Co2P (Pnma); r2SCAN, harmonic, at constant volume; harmonic heat capacity at 298 K by r2SCAN 64.5 J/(mol K); vs measured: heat capacity 64.8 J/(mol K) (298 K)
Ag2MgSiSe4 (I-42m); r2SCAN+rVV10, harmonic, at constant volume; harmonic heat capacity at 298 K by r2SCAN 185.6 J/(mol K)
AuInAl (P4/nmm, tetragonal); r2SCAN, harmonic, at constant volume; harmonic heat capacity at 298 K by r2SCAN 71.1 J/(mol K)
Li2GeO3 (Cmc21, orthorhombic), element: Li; r2SCAN, harmonic, at constant volume; harmonic heat capacity at 298 K by r2SCAN 105.6 J/(mol K)
Er3O4Cl (Cmcm, orthorhombic); r2SCAN, harmonic, at constant volume; harmonic heat capacity at 298 K by r2SCAN 164.0 J/(mol K)
Zr2Te (Pnma, orthorhombic), element: Te; r2SCAN, harmonic, at constant volume; harmonic heat capacity at 298 K by r2SCAN 71.4 J/(mol K)
Al2O3 (P4/m); r2SCAN, harmonic, at constant volume; harmonic heat capacity at 298 K by r2SCAN 80.0 J/(mol K); vs measured: Al2O3 (corundum, R-3c): heat capacity 79 J/(mol K) (300 K)
CaZr5O11 (Cmcm, orthorhombic); r2SCAN, harmonic, at constant volume; harmonic heat capacity at 298 K by r2SCAN 330 J/(mol K)
BiMg2O4 (Fd-3m, cubic); r2SCAN, harmonic, at constant volume; harmonic heat capacity at 298 K by r2SCAN 139.3 J/(mol K)
Ni3Ge2 (P-6m2); r2SCAN, harmonic, at constant volume; harmonic heat capacity at 298 K by r2SCAN 116.0 J/(mol K)
Li2ZrN2 (P-3m1, trigonal), element: N; r2SCAN, harmonic, at constant volume; harmonic heat capacity at 298 K by r2SCAN 88.5 J/(mol K)
half-Heusler ScPtSb; r2SCAN+rVV10, harmonic, at constant volume; harmonic heat capacity at 298 K by r2SCAN 70.5 J/(mol K)
LiCa3Ni8O16 (P1, triclinic); r2SCAN, harmonic, at constant volume; harmonic heat capacity at 298 K by r2SCAN 535 J/(mol K)
SnV4O12 (C2, monoclinic); r2SCAN+rVV10, harmonic, at constant volume; harmonic heat capacity at 298 K by r2SCAN 301 J/(mol K)
Mg7Ag2 (P-3m1, trigonal); r2SCAN, harmonic, at constant volume; harmonic heat capacity at 298 K by r2SCAN 210.6 J/(mol K)
La2NiP (Cmcm, orthorhombic); r2SCAN, harmonic, at constant volume; harmonic heat capacity at 298 K by r2SCAN 95.6 J/(mol K)